According to r2SCAN+U, F1 Mn4 O7 in P21 has a per-atom electron population of the occupied Mn(3d) states of 4.8, a manganese 3d band centre (filled states only, Fermi level at zero) of -4.67 eV, a per-atom electron population of the occupied O(2p) states of 4.9, an oxygen 2p band centre (filled states only, Fermi level at zero) of -3.80 eV, a per-atom electron population of the occupied F(2p) states of 5.6 and a fluorine 2p band centre (filled states only, Fermi level at zero) of -5.87 eV.

According to r2SCAN meta-GGA, Sc3AgAu intermetallic in Cmcm has a per-atom electron population of the occupied Sc(3d) states of 1.9, a scandium 3d band centre (filled states only, Fermi level at zero) of -1.57 eV, a per-atom electron population of the occupied Ag(4d) states of 9.7, a silver 4d band centre (filled states only, Fermi level at zero) of -5.38 eV, a per-atom electron population of the occupied Au(5d) states of 9.6 and a gold 5d band centre (filled states only, Fermi level at zero) of -5.15 eV.

According to r2SCAN+rVV10, C15H13ClN2O2 in P-1 has a per-atom electron population of the occupied N(2p) states of 3.3, an occupied N 2p band center relative to the valence band maximum of -5.06 eV, a per-atom electron population of the occupied Cl(3p) states of 5.1 and an occupied Cl 3p band center relative to the valence band maximum of -3.67 eV.

According to r2SCAN+U, F5 O1 V2 in P1 has a per-atom electron population of the occupied V(3d) states of 2.9, an occupied V 3d band center relative to the valence band maximum of -3.14 eV, a per-atom electron population of the occupied O(2p) states of 4.6, an occupied O 2p band center relative to the valence band maximum of -3.91 eV, a per-atom electron population of the occupied F(2p) states of 5.6 and an occupied F 2p band center relative to the valence band maximum of -4.96 eV.

At the r2SCAN meta-GGA level, La2Pd4AlSn in P-3m1 shows a per-atom electron population of the occupied Al(3p) states of 2.0, an aluminum 3p band centre (filled states only, Fermi level at zero) of -2.67 eV, a per-atom electron population of the occupied Sn(5s) states of 1.3, a tin 5s band centre (filled states only, Fermi level at zero) of -7.96 eV, a per-atom electron population of the occupied Sn(5p) states of 2.8 and a tin 5p band centre (filled states only, Fermi level at zero) of -2.88 eV.

According to r2SCAN+U, the cobalt gallium oxide CoGaO3 in R-3 has a per-atom electron population of the occupied O(2p) states of 4.9 and an occupied O 2p band center relative to the valence band maximum of -3.15 eV.

At the r2SCAN+U level, BaCuCr2O8 in P-1 shows a per-atom electron population of the occupied O(2p) states of 4.8 and an occupied O 2p band center relative to the valence band maximum of -2.48 eV.

At the r2SCAN meta-GGA level, the aluminum titanium sulfide AlTi4S8 in R-3m shows a per-atom electron population of the occupied Al(3p) states of 1.6, a per-atom electron population of the occupied Ti(3d) states of 2.7, a titanium 3d band centre (filled states only, Fermi level at zero) of -3.25 eV, a per-atom electron population of the occupied S(3p) states of 4.6 and a sulfur 3p band centre (filled states only, Fermi level at zero) of -3.87 eV.

At the r2SCAN meta-GGA level, the sodium lanthanum bismuth oxide Na2LaBiO4 in P2/m shows a per-atom electron population of the occupied La(5d) states of 1.2, an occupied La 5d band center relative to the valence band maximum of -2.86 eV, a per-atom electron population of the occupied La(4f) states of 0.3, an occupied La 4f band center relative to the valence band maximum of -1.82 eV, a per-atom electron population of the occupied Bi(6s) states of 1.8 and an occupied Bi 6s band center relative to the valence band maximum of -8.63 eV.

At the r2SCAN meta-GGA level, the lanthanum palladium copper antimonide La2PdCu3Sb4 in P-4m2 shows a per-atom electron population of the occupied Cu(3d) states of 9.8, a copper 3d band centre (filled states only, Fermi level at zero) of -3.56 eV, a per-atom electron population of the occupied Sb(5s) states of 1.6, an antimony 5s band centre (filled states only, Fermi level at zero) of -9.95 eV, a per-atom electron population of the occupied Sb(5p) states of 3.7 and an antimony 5p band centre (filled states only, Fermi level at zero) of -3.63 eV.

According to r2SCAN+rVV10, C4H32N2O20P4Zn in P-1 has a per-atom electron population of the occupied C(2p) states of 3.2, an occupied C 2p band center relative to the valence band maximum of -4.16 eV, a per-atom electron population of the occupied P(3p) states of 1.3, an occupied P 3p band center relative to the valence band maximum of -5.13 eV, a per-atom electron population of the occupied O(2p) states of 5.0 and an occupied O 2p band center relative to the valence band maximum of -3.08 eV.

At the r2SCAN+rVV10 level, C4H6F4O2 in P21/c shows a per-atom electron population of the occupied F(2p) states of 5.3 and an occupied F 2p band center relative to the valence band maximum of -4.63 eV.

According to r2SCAN meta-GGA, CaCeF6 in Fm-3m has a per-atom electron population of the occupied Ce(5d) states of 1.1, an occupied Ce 5d band center relative to the valence band maximum of -1.49 eV, a per-atom electron population of the occupied Ce(4f) states of 0.8, an occupied Ce 4f band center relative to the valence band maximum of -0.70 eV, a per-atom electron population of the occupied F(2p) states of 5.5 and an occupied F 2p band center relative to the valence band maximum of -0.72 eV.

According to r2SCAN meta-GGA, Y4Pt3Sn intermetallic in Pmm2 has a per-atom electron population of the occupied Sn(5p) states of 3.1 and a tin 5p band centre (filled states only, Fermi level at zero) of -2.40 eV.

At the r2SCAN meta-GGA level, BaNi2Ga9 intermetallic in P6/mmm shows a per-atom electron population of the occupied Ba(5p) states of 5.9, a barium 5p band centre (filled states only, Fermi level at zero) of -14.38 eV, a per-atom electron population of the occupied Ni(3d) states of 8.8, a nickel 3d band centre (filled states only, Fermi level at zero) of -2.98 eV, a per-atom electron population of the occupied Ga(4s) states of 1.2 and a gallium 4s band centre (filled states only, Fermi level at zero) of -6.52 eV.

At the r2SCAN meta-GGA level, Ru3IrGa4 intermetallic in Pmmm shows a per-atom electron population of the occupied Ru(4d) states of 7.5, a ruthenium 4d band centre (filled states only, Fermi level at zero) of -2.05 eV, a per-atom electron population of the occupied Ir(5d) states of 8.1, an iridium 5d band centre (filled states only, Fermi level at zero) of -2.92 eV, a per-atom electron population of the occupied Ga(4s) states of 0.9 and a gallium 4s band centre (filled states only, Fermi level at zero) of -7.65 eV.

According to r2SCAN meta-GGA, La2Rh3AuGa4 intermetallic in P-4m2 has a per-atom electron population of the occupied Au(5d) states of 9.5, a gold 5d band centre (filled states only, Fermi level at zero) of -5.44 eV, a per-atom electron population of the occupied Ga(4s) states of 1.2, a gallium 4s band centre (filled states only, Fermi level at zero) of -6.84 eV, a per-atom electron population of the occupied Ga(4p) states of 2.0 and a gallium 4p band centre (filled states only, Fermi level at zero) of -3.00 eV.

According to r2SCAN meta-GGA, niobium(IV) carbide in P63/mmc has a per-atom electron population of the occupied Nb(4d) states of 3.9, a per-atom electron population of the occupied C(2p) states of 3.3 and a carbon 2p band centre (filled states only, Fermi level at zero) of -4.43 eV.

At the r2SCAN meta-GGA level, the thallium nickel uranium sulfide TlNiUS3 in Cmcm shows a per-atom electron population of the occupied Tl(6s) states of 1.9, a thallium 6s band centre (filled states only, Fermi level at zero) of -5.11 eV, a per-atom electron population of the occupied Tl(6p) states of 0.8, a per-atom electron population of the occupied Ni(3d) states of 8.7, a nickel 3d band centre (filled states only, Fermi level at zero) of -1.77 eV and a per-atom electron population of the occupied U(6d) states of 2.6.

According to r2SCAN+rVV10, Y5ZnBi2 intermetallic in Pnma has a per-atom electron population of the occupied Bi(6p) states of 3.8 and a bismuth 6p band centre (filled states only, Fermi level at zero) of -3.00 eV.

According to r2SCAN+rVV10, Na2LiSb in P63/mmc has a per-atom electron population of the occupied Sb(5s) states of 1.7, an occupied Sb 5s band center relative to the valence band maximum of -8.09 eV, a per-atom electron population of the occupied Sb(5p) states of 4.8 and an occupied Sb 5p band center relative to the valence band maximum of -1.17 eV.

According to r2SCAN+rVV10, Al1 Cl3 O2 S1 in P-1 has a per-atom electron population of the occupied O(2p) states of 4.9 and an occupied O 2p band center relative to the valence band maximum of -4.13 eV.

At the r2SCAN meta-GGA level, the neptunium technetium iridium phosphide Np2TcIr3P4 in P-4m2 shows a per-atom electron population of the occupied Np(6d) states of 2.5, a per-atom electron population of the occupied Np(5f) states of 4.1, a neptunium 5f band centre (filled states only, Fermi level at zero) of -0.87 eV, a per-atom electron population of the occupied Tc(4d) states of 6.2, a technetium 4d band centre (filled states only, Fermi level at zero) of -2.44 eV and a per-atom electron population of the occupied Ir(5d) states of 7.8.

According to r2SCAN meta-GGA, Hf2WIn intermetallic in P4/mmm has a per-atom electron population of the occupied In(5p) states of 2.4 and an indium 5p band centre (filled states only, Fermi level at zero) of -2.74 eV.